Simulation summary

When SiCoGe [Pnma] is calculated with PBEsol+DMFT, the electronic specific-heat coefficient γ is 5.118 mJ/(mol K²). When ordered NdRuGe0.5Si0.5 [P4mm] (at 4 GPa) is calculated with PBEsol+DMFT, the electronic specific-heat coefficient γ is 5.277 mJ/(mol K²). When Fe3Ta2Se8 [Pbam] is calculated with DFT (r2SCAN), the E_hull is 57 meV per atom, the crystal binding energy relative to isolated atoms is 4.46 eV atom⁻¹, the electronic density of states at the Fermi level N(EF) is 0.18 per eV per atom, the unrenormalised electronic heat capacity coefficient is 5.6 mJ/(mol K²), the D_calc is 6.73 g/cm3 and the ΔHf (incl. SOC) is -0.601 eV atom⁻¹. When AgZnScF6 [P-31c] is calculated with DFT (r2SCAN), the isochoric molar heat capacity at 50 K is 54.0 J/(mol K), the isochoric molar heat capacity at 100 K is 107.1 J/(mol K), the isochoric molar heat capacity at 200 K is 169.2 J/(mol K), the isochoric molar heat capacity at 298 K is 194.4 J/(mol K), the isochoric molar heat capacity at 600 K is 216.0 J/(mol K) and the isochoric molar heat capacity at 1000 K is 221.4 J/(mol K). We ran DFT (r2SCAN) on Fe3NiPt6 [P21/m] and found that its E_hull is 62 meV per atom, its crystal binding energy relative to isolated atoms is 5.52 eV atom⁻¹, its electronic density of states at the Fermi level N(EF) is 0.56 per eV per atom, its unrenormalised electronic heat capacity coefficient is 13.2 mJ/(mol K²), its D_calc is 16.45 g/cm3 and its ΔHf (incl. SOC) is -0.232 eV atom⁻¹. When Mn(SO2)2(AsF6)2 [Fdd2] is calculated with r2SCAN+U, the isochoric molar heat capacity at 50 K is 134 J/(mol K), the isochoric molar heat capacity at 100 K is 223 J/(mol K), the isochoric molar heat capacity at 200 K is 338 J/(mol K), the isochoric molar heat capacity at 298 K is 401 J/(mol K), the isochoric molar heat capacity at 600 K is 479 J/(mol K) and the isochoric molar heat capacity at 1000 K is 506 J/(mol K). When Y8RuPd2 [C2/m] is calculated with DFT (r2SCAN), the E_hull is 51 meV per atom, the crystal binding energy relative to isolated atoms is 4.72 eV atom⁻¹, the electronic density of states at the Fermi level N(EF) is 0.95 per eV per atom, the unrenormalised electronic heat capacity coefficient is 24.5 mJ/(mol K²) and the D_calc is 5.93 g/cm3. We ran DFT (r2SCAN) on solid CuGa2 and found that its (V_compound − V_elements)/V_elements is -8.57 %, its heat of formation (ΔH_form) is -22.68 kJ/mol and its decomposition energy (compound minus competing phases) is -6.3 kJ/mol. We ran r2SCAN+rVV10 on Sr2CuO2I2 [I4/mmm] and found that its isochoric molar heat capacity at 50 K is 56.0 J/(mol K), its isochoric molar heat capacity at 100 K is 105.7 J/(mol K), its isochoric molar heat capacity at 200 K is 146.3 J/(mol K), its isochoric molar heat capacity at 298 K is 160.3 J/(mol K), its isochoric molar heat capacity at 600 K is 170.8 J/(mol K) and its isochoric molar heat capacity at 1000 K is 172.9 J/(mol K). When Ca3Al2Si2 [Immm] is calculated with DFT (r2SCAN), the lattice vibrational entropy at 50 K is 12.6 J/(mol K), the lattice vibrational entropy at 100 K is 56.7 J/(mol K), the lattice vibrational entropy at 200 K is 140.7 J/(mol K), the lattice vibrational entropy at 298 K is 201.6 J/(mol K), the lattice vibrational entropy at 600 K is 317.1 J/(mol K) and the lattice vibrational entropy at 1000 K is 405.3 J/(mol K). We ran DFT (r2SCAN) on ZrTiPdCu [P4mm] and found that its E_hull is 49 meV per atom, its crystal binding energy relative to isolated atoms is 4.95 eV atom⁻¹, its electronic density of states at the Fermi level N(EF) is 0.52 per eV per atom, its unrenormalised electronic heat capacity coefficient is 4.88 mJ/(mol K²) and its D_calc is 7.82 g/cm3. We ran DFT (r2SCAN) on NbCoRhGa [F-43m] and found that its E_hull is 26 meV per atom, its crystal binding energy relative to isolated atoms is 5.35 eV atom⁻¹, its electronic density of states at the Fermi level N(EF) is 0.12 per eV per atom, its unrenormalised electronic heat capacity coefficient is 1.16 mJ/(mol K²) and its D_calc is 9.50 g/cm3. We ran DFT (r2SCAN) on CoPt9Al2 [P4/mmm] and found that its E_hull is 18 meV per atom, its crystal binding energy relative to isolated atoms is 5.77 eV atom⁻¹, its electronic density of states at the Fermi level N(EF) is 0.69 per eV per atom, its unrenormalised electronic heat capacity coefficient is 19.4 mJ/(mol K²), its D_calc is 17.65 g/cm3 and its ΔHf (incl. SOC) is -0.491 eV atom⁻¹. When a-Ta51Cu27N22 is calculated with DFT (r2SCAN) (remark: a learned potential made the glass), the density of states N(EF) is 0.45 per eV per atom and the bare band specific-heat coefficient γb is 1.3 ×10⁻⁴ k_B/K per atom. When KNdO2 [P63/mmc] is calculated with a learned potential, harmonic, at constant volume, on a structure that the potential relaxed and DFT didn't, the harmonic phonon heat capacity at 298 K calculated with a machine-learned potential is 88.4 J/(mol K). We ran r2SCAN+rVV10 on Mg2In3Bi4 [C2/m] and found that its E_hull is 127 meV per atom, its crystal binding energy relative to isolated atoms is 2.43 eV atom⁻¹, its electronic density of states at the Fermi level N(EF) is 0.32 per eV per atom, its unrenormalised electronic heat capacity coefficient is 6.75 mJ/(mol K²), its D_calc is 7.89 g/cm3 and its ΔHf (incl. SOC) is -0.014 eV atom⁻¹.